Calculated properties

## ZnBeTe2 (P-4m2)
a thermal average over PBEsol's bands (fitted to HSE06's, with spin-orbit coupling) results
HSE06 conductivity effective mass of electrons: 0.346 m_0